Simulation summary

Crystal & Space group & Theory & Result \\
\hline
ZrNiSi$_3$ (zirconium nickel silicide) & Cmmm, orthorhombic & HSE06 & cell volume V 296.2 Å³; number of formula units Z 4 \\
NaC8 & P6/mmm & r²SCAN+rVV10 & cell volume V 94.23 Å³; number of formula units Z 1; volume per atom 10.47 Å³ \\